DFT results

Calculations on tetragonal As2 Ca1 Mn1 Pd1 (No. 119) with r2SCAN yield an electrons per atom (filled shells, Mn 3d) of 5.6, a band centre from the Fermi level (filled shells, Mn 3d) of -3.26 eV, an electrons per atom (filled shells, Pd 4d) of 9.3, a band centre from the Fermi level (filled shells, Pd 4d) of -3.45 eV, an electrons per atom (filled shells, As 4s) of 1.7 and a band centre from the Fermi level (filled shells, As 4s) of -11.63 eV.
Calculations on Ba5SnI4 (I4/m) with r2SCAN+rVV10 yield a field gradient Vzz (Sn) of 5.08 ×10²¹ V/m², a field gradient's asymmetry (Sn) of 0.00, a field gradient Vzz (I) of 1.98 ×10²¹ V/m², a field gradient's asymmetry (I) of 0.96, a quadrupole coupling size (I) of 33.0 MHz and a highest NQR line (I) of 8.77 MHz.
Calculations on an Ag-on-Hf substitution in a-O$_{0.6667}$Hf$_{0.1667}$Si$_{0.1667}$ (site-averaged, E$_{F}$ at VBM, μ from fcc Ag and hcp Hf) with r2SCAN (remark: the same calculation in HSE06 failed its lab check; a learned potential made the glass) yield a formation energy (charge 0) of 12.29 eV, a formation energy (charge -1) of 12.88 eV, a formation energy (charge -2) of 14.20 eV and a formation energy (charge -3) of 15.86 eV.
Calculations on a-Ge$_{9}$Sb$_{29}$Te$_{62}$ with r2SCAN+rVV10 (remark: a learned potential made the glass) yield a harmonic heat capacity (100 K) of 0.172 J/(g K), a harmonic heat capacity (150 K) of 0.189 J/(g K), a harmonic heat capacity (200 K) of 0.196 J/(g K), a harmonic heat capacity (250 K) of 0.200 J/(g K), a harmonic heat capacity (300 K) of 0.202 J/(g K) and a harmonic heat capacity (400 K) of 0.204 J/(g K).
Calculations on a cubic Cu$_{3}$NbS$_{4}$ (100)/orthorhombic BaTiO$_{3}$ (100) stack with r2SCAN+rVV10 yield a work of separation of 0.87 J/m², a shortest distance across of 1.98 Å and an interface dipole of 1.21 eV.
Calculations on P4/mmm K2PdCl4(100) on C2/m As2Te3(001) with r2SCAN+rVV10 with HSE06 band edges yield a valence offset (film less substrate) of -1.66 eV and a conduction offset (film less substrate) of 0.719 eV.
Calculations on triclinic C$_{12}$H$_{32}$Cl$_{2}$CuN$_{4}$O$_{8}$ (No. 2) with r2SCAN+rVV10 yield an elastic constant (C11) of 17.7 GPa, an elastic constant (C12) of 7.7 GPa, an elastic constant (C13) of 11.3 GPa, an elastic constant (C22) of 20.2 GPa, an elastic constant (C23) of 10.1 GPa and an elastic constant (C33) of 23.5 GPa.
Calculations on monoclinic As2 La6 Se1 Te3 (No. 12) with r2SCAN+rVV10 yield a resistivity times mean free path along worst axis of 34.6 ×10⁻¹⁶ Ω m².
Calculations on tetragonal Ag1 Al2 Li1 Se4 (No. 82) with HISS yield an elastic Debye temperature of 256.9 K.
Calculations on monoclinic B3 In1 O6 (No. 5) with r2SCAN yield a static dielectric constant of 5.
With r2SCAN+rVV10 with HSE06 band edges, we obtain for a monoclinic Ni$_{3}$Sn$_{4}$ (100) contact to trigonal CaZn$_{2}$As$_{2}$ (10$\bar{1}$1) (remark: this method failed a lab check: a barrier's change between two metals on one substrate) an electron barrier of 1.04 eV and a hole barrier of 0.176 eV.
Calculations on orthorhombic Cr1 Mn1 O8 Sb2 (No. 65) (calculated at 600 K) with r2SCAN+U yield a median free path (heat carriers) of 19 nm, a median speed (heat carriers) of 3.8 km/s and a median lifetime (heat carriers) of 5.1 ps.
With HSE06+BSE, we obtain for rhombohedral C1 N2 Zn1 (No. 166) ((11$\bar{2}$0)-plane biaxial strain: -2.4%, cell clamped out of plane) a refractive index at 589 nm with excitons of 2.265.
With PET-MAD-S 1.6 (machine-learned potential), we obtain for hexagonal N2 W1 Zr1 (No. 174) a formation energy of -1.1 eV per atom.
Calculations on In4SnTe3 (I4/mcm) with r2SCAN+rVV10 yield a field gradient Vzz (In) of -6.60 ×10²¹ V/m², a quadrupole coupling size (In) of 123 MHz, a highest NQR line (In) of 20.5 MHz and a field gradient's asymmetry (Sn) of 0.00.
With r2SCAN+rVV10, we obtain for Rb3FeS3 (P21/c) a vibrational free energy (50 K) of 26 meV/atom, a vibrational free energy (100 K) of 19 meV/atom, a vibrational free energy (200 K) of -6 meV/atom, a vibrational free energy (298 K) of -43 meV/atom, a vibrational free energy (600 K) of -199 meV/atom and a vibrational free energy (1000 K) of -464 meV/atom.